DFT results

1. Br5Cs2NbO (I4mm, tetragonal): r2SCAN+rVV10 net moment per formula unit 0.00 μB
2. CeHfNi2 (Amm2, orthorhombic): r²SCAN net magnetic moment 0.00 μB/formula unit
3. As2UY (R-3m, rhombohedral): GGA-PBE net magnetic moment 0.00 μB per formula unit
4. CuCrTiO4 (P21): r2SCAN+U total spin moment 0.00 μB per formula unit
5. hexagonal NbSi2: r²SCAN total magnetic moment 0.00 μB/formula unit
6. AgCrTe2 (P-3m1): HSE03 (remark: another spin order may be lower) total magnetic moment 3.04 μB/formula unit
7. MoReS4 (P-6m2, hexagonal): vdW-DF-cx total spin moment per formula unit 0.47 μB
8. MnRhTiO6 (P-31c): r2SCAN+U net moment 2.00 μB/formula unit
9. CoFePd2 (Pmmm, orthorhombic): WC (remark: another spin order may be lower) magnetic moment 5.48 μB per formula unit
10. CaHf2Ge2H (P-4m2): GGA-PBE magnetic moment 0.00 μB per formula unit
11. cubic BaO3Zr (Pm-3m, cubic): HSE net magnetic moment 0.00 μB/formula unit
12. CoNi4Pd2 (Imm2, orthorhombic): HSE12s (remark: another spin order may be lower) net magnetic moment 6.46 μB/formula unit
13. CeO8SrTa2 (C2, monoclinic): r²SCAN total magnetic moment 0.00 μB per formula unit
14. F6Li2Os (P42/mnm, tetragonal): r²SCAN net moment per formula unit 0.00 μB
15. S2W (C2/m, monoclinic): GGA-PBE total magnetic moment per formula unit 0.00 μB
16. Hf3O6Ta (Cmm2, orthorhombic): r²SCAN magnetic moment 0.00 μB per formula unit
17. SrCuSF (P4/nmm): r²SCAN magnetic moment 0.00 μB/formula unit
18. Sc4SbTe4 (C2/m): r2SCAN+rVV10 total magnetic moment per formula unit 0.00 μB
19. Ba2CuFe3Ga10 (Cm, monoclinic): MGGAC (remark: another spin order may be lower) net moment 6.22 μB per formula unit
20. Ba3N4O9Si6 (P3, trigonal): r²SCAN magnetic moment per formula unit 0.00 μB
21. Fe5S12 (C2/m, monoclinic): r2SCAN+rVV10 total spin moment per formula unit 0.00 μB
22. NiSe5Te (P1, triclinic): r2SCAN+rVV10 (remark: the magnetic order is undecided) net moment 0.10 μB per formula unit
23. CoF3O (C2/m, monoclinic): r2SCAN+U+rVV10 magnetic moment per formula unit 0.00 μB
24. Cu2Sb-type AlGeMn: DFT-LDA total magnetic moment per formula unit 1.98 μB